Crystal  Symmetry  System  Method  Remark  Result
GaMo2Ru3  P4/mmm  -  DFT-r2SCAN  -  electric field gradient Vzz at Mo 4.31 ×10²¹ V/m²; ηQ(Mo) 0.00; Mo quadrupolar coupling constant CQ (absolute value) 2.29 MHz; highest ν_NQR(Mo) 0.688 MHz; electric field gradient Vzz at Ga -2.22 ×10²¹ V/m²; ηQ(Ga) 0.00
CuF9Tl3Zn2  C2/m  -  DFT-r2SCAN  -  hole band mass in a direction inclined at 19° to [100] 1.9 m₀; hole eff. mass (19° from ab-plane normal) 8.4 m₀; hole eff. mass (b direction) 8.5 m₀
AuBiCa2  Fm-3m  -  r2SCAN+rVV10  -  calculated band gap 0.20 eV
MgNa6S4  P63mc  V(S), on the 2b lattice site, (x, y, z) = (1/3, 2/3, 0.06)  DD-RSH-CAM  further charges may be stable  trap level Et − Ev (2+/1+) 2.74 eV; trap depth Ec − Et (2+/1+) 2.12 eV; trap level Et − Ev (1+/0) 3.45 eV; donor ionization energy (1+/0) 1.40 eV
Lu2Nb2O7  Fd-3m  -  DFT-r2SCAN  -  C_abs/V of a small sphere in water (400–700 nm) 4.1 μm²/μm³; C_abs/V of a small sphere in water (700–1350 nm) 3.5 μm²/μm³
CaIn2P2  R-3m  -  DFT-PBEsol  -  wavenumber of the lowest-lying optical phonon at the Brillouin zone centre (negative if imaginary) 63.61 cm⁻¹
amorphous Si0.8La0.2O1.9 on monolayer MoTe2  -  -  r2SCAN with hybrid band edges  a learned potential made the glass; this method failed its lab check  conduction band offset (barrier for electrons) 2.299 eV; valence band offset (barrier for holes) 4.497 eV
CaMg2Zn2In2  R-3m  -  DFT-r2SCAN  -  closest Zn–In contact distance 2.66 Å; closest Mg–In contact distance 3.00 Å; closest Ca–Zn contact distance 3.32 Å
PtBi2Te  R-3m  -  r2SCAN+rVV10  -  ε″ (interband, 3 eV) 8.5; ε″ (interband, 5 eV) 3.0
AlK2LiP2  Ibam  -  DFT-r2SCAN  -  root-mean-square displacement of K along one axis at 0 K 0.063 Å; root-mean-square displacement of Li along one axis at 0 K 0.091 Å; root-mean-square displacement of Al along one axis at 0 K 0.052 Å; root-mean-square displacement of P along one axis at 0 K 0.054 Å
Ba6As3P  P21/c  -  r2SCAN+rVV10 shifted to the HSE06 gap  -  calculated onset energy in excess of the band gap Eg 0.33 eV; photon energy at which the direct absorption coefficient reaches 10 μm⁻¹ 2.17 eV; direct absorption coefficient at 589 nm 8.4 per μm; maximum theoretical PV efficiency for a 0.5-micrometer-thick absorber (direct absorption only) 23.5 %
AcBiLaN  P4/nmm  -  r2SCAN+rVV10  -  calculated band gap 0.10 eV
ZrRh4Pt7  P-1  -  DFT-r2SCAN  -  total DOS at the Fermi energy calculated with SOC 1.18 per eV per atom; cohesive energy per atom with spin-orbit coupling (SOC) 5.55 eV/atom
amorphous Sn41Zn34In25 oxide  -  -  r2SCAN with HSE06's shift  a learned potential made the glass  refractive index at 633 nm 2.108
RuIrNi2Al4  R-3m  In substituting for Ir, 1 in 4  optB88-vdW  -  near-Fermi-level density of states (DOS, window half-width ≈ 0.4 eV) 0.466 states/eV per atom
IrO6YZr  P-31c  -  DFT-HSE06  -  maximum magnitude of the atomic-sphere moment μ(Ir) 0.90 μ_B; maximum magnitude of the atomic-sphere moment μ(O) 0.18 μ_B